Calculated properties

| Crystal | Symmetry | Case | Theory | Result |
|---|---|---|---|---|
| triclinic Bi4CoFe3O12 | P1 | - | r²SCAN+U | distance to the convex hull 26 meV atom⁻¹; density ρ 8.37 g cm⁻³; formation energy per atom including spin-orbit coupling -1.361 eV/atom |
| Zn4SSe2Te | P4/mmm | - | SevenNet-l3i5 (machine-learned potential) | lowest Γ-point phonon frequency excluding acoustic modes (imaginary reported as negative) -120.4 1/cm |
| rhombohedral CuAlP2Se6 | R3 | - | r²SCAN and r²SCAN+rVV10 | static relative permittivity 10.4 |
| CaFeRuSi2 | I-4m2 | - | r²SCAN | V/N 16.3 Å³/atom |
| trigonal VW2Se2S4 | P3m1 | - | r²SCAN+rVV10 | magnetic moment at the V site 0.97 μ_B |
| La3CuN | P4/mmm | - | PET-OMat-S (machine-learned potential) | lowest Γ-point phonon frequency excluding acoustic modes (imaginary reported as negative) 75.07 1/cm |
| hexagonal Sc6MnSn2 | P-62m | - | r²SCAN | unscreened plasma frequency 2.04 eV; square root of the mean-square Fermi velocity 2.27 ×10⁵ m/s; product of resistivity and mean free path 31.9 ×10⁻¹⁶ Ω m²; minimum plasma frequency 1.18 eV; maximum plasma frequency 3.12 eV; ρ × λ (best axis) 15.9 ×10⁻¹⁶ Ω m² |
| Ag2MgSiTe4 | I-42m | - | GW (G0W0 from r²SCAN) | calculated energy band gap 1.64 eV |
| orthorhombic TiMo | Cmmm | - | r²SCAN | total magnetic moment per atom 0.00 Bohr magnetons per atom |
| orthorhombic CoCuO4 | Cmmm | with the lattice vectors of IrCuO4 | r²SCAN | polycrystalline longitudinal sound velocity 6.143 km/s; aggregate shear-wave velocity VS 3.448 km/s; ΘD (elastic) 526.2 K |
| trigonal Sc2GaN3 | P3m1 | with the lattice vectors of In2GaN3 | PET-OMAD-S (machine-learned potential) | lowest Γ-point phonon frequency excluding acoustic modes (imaginary reported as negative) 105.0 1/cm |
| trigonal Sc2CF2 | P-3m1 | two-dimensional (2D) nanosheet, 4-layer slab | PET-MAD-S 1.6+D3(BJ) (machine-learned potential) | cleavage energy Ecl 0.60 J/m2 |